Calculated properties

[r²SCAN+rVV10] CePtBi in F-43m: one-dimensional r.m.s. amplitude of vibration of cerium atoms at 0 K = 0.033 Å, one-dimensional r.m.s. amplitude of vibration of platinum atoms at 0 K = 0.036 Å, one-dimensional r.m.s. amplitude of vibration of bismuth atoms at 0 K = 0.031 Å
[r2SCAN] Hf3NiPd3As4 in Pm: one-dimensional r.m.s. amplitude of vibration of hafnium atoms at 0 K = 0.031 Å, one-dimensional r.m.s. amplitude of vibration of nickel atoms at 0 K = 0.046 Å, one-dimensional r.m.s. amplitude of vibration of palladium atoms at 0 K = 0.038 Å, one-dimensional r.m.s. amplitude of vibration of arsenic atoms at 0 K = 0.038 Å
[r2SCAN] BiPtAlO6 in P-31c: one-dimensional r.m.s. amplitude of vibration of bismuth atoms at 0 K = 0.026 Å, one-dimensional r.m.s. amplitude of vibration of platinum atoms at 0 K = 0.024 Å, one-dimensional r.m.s. amplitude of vibration of aluminum atoms at 0 K = 0.043 Å, one-dimensional r.m.s. amplitude of vibration of oxygen atoms at 0 K = 0.053 Å